| crystal | symmetry | system | method | Sommerfeld constant [mJ/(mol K²)] |
|---|---|---|---|---|
| trigonal Ti$_{2}$CoPd$_{2}$Si$_{4}$ | P$\bar{3}$m1 | +0.8% strain applied along the [11$\bar{2}$0] axis | PBEsol+DMFT | 20.106 |
| tetragonal CoCu$_{4}$ | P4$_{2}$/m | - | PBEsol+DMFT | 36.035 |
| SrPd2Pt2Ag | Imm2 | - | PBEsol+DMFT | 5.778 |
| monoclinic Cr$_{3}$Ir$_{7}$ | C2/m | - | PBEsol+DMFT | 53.37 |